Simulation summary

When CaZrO3 (Pnma) is measured, the bulk modulus is 154 GPa. Calculations on orthorhombic CaZrO3 (space group Pnma) with a learned potential, Reuss's bound at 300 K, on a structure that the potential relaxed and DFT didn't yield a Reuss bulk modulus at 300 K from a machine-learning interatomic potential of 161.3 GPa.